Ir$_{2}$B (Pnnm) by PET-OMAD-S (machine-learned potential) => volume of the unit cell (6 atoms) 73.35 Å³, volume per atom 12.23 Å³
CdCu$_{2}$SiTe$_{3}$S (Cm) by PBEsol => volume of the unit cell (Z = 2) 397.8 Å³
Al$_{5}$BN$_{6}$ (R3) by PET-OMAD-S (machine-learned potential) => volume of the unit cell (hexagonal axes) 346.1 Å³, number of formula units Z 3
ZnPtC$_{4}$N$_{4}$ (P4$_{2}$/mcm) by r2SCAN => volume of the unit cell 385.4 Å³, number of atoms in the cell 20